Calculated properties

Within r2SCAN+rVV10, harmonic, ZrTe in P-6m2 (element: Te) is found to have a high-to-low edge ratio of the lowest-lying vibrational band gap at the r2SCAN level (1 if no gap opens) of 1, a zero-point energy (ZPE) calculated with r2SCAN of 28.8 meV atom⁻¹, a r²SCAN-calculated S_vib at 298 K of 68.4 J/(mol K), a mean vibration frequency of tellurium atoms with the r²SCAN meta-GGA of 141 cm^-1, a Te-sublattice mean force constant at the r2SCAN level of 165 N/m and an RMS displacement of Te along one axis at 0 K (r2SCAN) of 0.0326 Å.